At the HISS level, Ga₂SeSTe (Cc) shows a cell volume V (20 atoms) of 546.0 Å³.

According to SevenNet-l3i5 (machine-learned potential), Sc₂MgO₄ (R3m) has a cell volume V (hexagonal axes) of 262.4 Å³ and a number of atoms in the cell of 21.

According to PET-OMat-S (machine-learned potential), InBSbAs (P3m1) has a cell volume V (Z = 1) of 87.59 Å³.

At the DFT (r2SCAN) level, LaBiAl2O6 (I-42m) shows a cell volume V (Z = 2) of 216.2 Å³.